First-principles data

C6H8N2O (space group P21/c) was studied in r²SCAN+rVV10, where its DOS effective mass md* of the conduction band equals 6.9 m_e, its NC (300 K) equals 4.5e+20 per cm³, its gap to the next-higher conduction band equals 0.00 eV, its hole effective mass equals 5.1 m_e, its m*_DOS,h equals 7.7 m_e and its effective density of states at the valence band edge at 300 K equals 5.3e+20 per cm³.
Within r²SCAN+rVV10, the (211) facet of bismuth tantalum telluride (Bi₂Ta₃Te₅) (space group I4̄3m) (remark: may be polar) is found to have a surface energy per unit area of 1.0 J/m2.
Within r²SCAN, TaNbSn intermetallic (space group I4mm) is found to have an interband ε2 at 3 eV of 17 and an interband ε2 at 5 eV of 15.
Cu2Sb-type manganese aluminum germanide (space group P4/nmm) was studied in r²SCAN, where its ωp equals 3.58 eV, its Fermi-surface rms average of vF equals 4.85 ×10⁵ m/s, its λ × ρ0 equals 20.0 ×10⁻¹⁶ Ω m², its ωp,min equals 3.54 eV, its ωp,max equals 3.65 eV and its product of bulk resistivity and mean free path (ρ0λ) along the optimal axis equals 18.8 ×10⁻¹⁶ Ω m².